DFT results

formula & system & functional & binding energy of the two layers [J/m²] \\
\hline
Te2As2S & sheet, two layers, parallel, Te over Te & PET-MAD-S 1.6+D3(BJ) (machine-learned potential) & 0.220 \\
SnAt$_{2}$ & atomically thin sheet, two layers, parallel, At over Sn & rVV10 & 0.279 \\